Computed values

Formula; Space group; Theory; Result
La2CuFeO6; R-3; HSE06; "high-frequency dielectric constant 8.19; optical index n 2.86; linear birefringence 0.079; normal-incidence reflectance below the band gap 0.232; electronic contribution to the polarizability 19.9 Å³ per formula unit"
NiV2O6; P-31m; HSE06; "high-frequency dielectric constant 7.85; optical index n 2.80; linear birefringence 0.676; normal-incidence reflectance below the band gap 0.225; electronic contribution to the polarizability 14.6 Å³ per formula unit"
CsBiSiS4; P21/c; r2SCAN and r2SCAN+rVV10; "high-frequency dielectric constant 5.23; lattice contribution to the permittivity ε_latt 11.7; optical index n 2.29; linear birefringence 0.425; normal-incidence reflectance below the band gap 0.153; electronic contribution to the polarizability 27.3 Å³ per formula unit"
scheelite ZrGeO4; -; r²SCAN; "high-frequency dielectric constant 4.55; frequency of the softest optical mode at the Brillouin-zone center 169 cm⁻¹; maximum zone-center phonon frequency with LO-TO splitting 824 cm⁻¹; mean infrared-active phonon frequency 261 cm⁻¹"
Sm3MnAlS7; P63; HSE06; "high-frequency dielectric constant 6.32; optical index n 2.51; linear birefringence 0.023; normal-incidence reflectance below the band gap 0.185; electronic contribution to the polarizability 39.5 Å³ per formula unit"
Y(SeO4)F; C2/m; r²SCAN; "high-frequency dielectric constant 2.80; lattice contribution to the permittivity ε_latt 4.71; optical index n 1.67; linear birefringence 0.050; normal-incidence reflectance below the band gap 0.064; electronic contribution to the polarizability 9.24 Å³ per formula unit"
KCuC2; P42/mmc; r²SCAN; "high-frequency dielectric constant 3.83; lattice contribution to the permittivity ε_latt 2.62; optical index n 1.96; linear birefringence 0.374; normal-incidence reflectance below the band gap 0.105; electronic contribution to the polarizability 10.4 Å³ per formula unit"
MnAlF5; C2/c; r2SCAN+U and HSE06; "high-frequency dielectric constant 2.04; lattice contribution to the permittivity ε_latt 5.18; optical index n 1.43; linear birefringence 0.010; normal-incidence reflectance below the band gap 0.031; electronic contribution to the polarizability 5.16 Å³ per formula unit"
Ba2ScGaO5; Imma; r²SCAN; "high-frequency dielectric constant 3.96; lattice contribution to the permittivity ε_latt 15.0; optical index n 1.99; linear birefringence 0.029; normal-incidence reflectance below the band gap 0.110; electronic contribution to the polarizability 16.3 Å³ per formula unit"
Tl4GeS4; Cc; HSE06; "high-frequency dielectric constant 7.38; optical index n 2.72; linear birefringence 0.133; normal-incidence reflectance below the band gap 0.213; electronic contribution to the polarizability 39.9 Å³ per formula unit"
half-Heusler TmNiBi; -; r²SCAN; "high-frequency dielectric constant 20.1; lattice contribution to the permittivity ε_latt 2.90; optical index n 4.49; linear birefringence 0.000; normal-incidence reflectance below the band gap 0.404; electronic contribution to the polarizability 13.3 Å³ per formula unit"
CdZn4Te4Se; Imm2; HSE06; "high-frequency dielectric constant 7.09; optical index n 2.66; linear birefringence 0.015; normal-incidence reflectance below the band gap 0.206; electronic contribution to the polarizability 44.9 Å³ per formula unit"